Simulation summary

1. SrRuFeO6 (P-31c): HSE06 largest local spin magnetic moment μ_spin 2.749 Bohr magnetons
2. Cu3CaSiGe3O12 (R-3, #148): r2SCAN largest local spin magnetic moment μ_spin 0.685 Bohr magnetons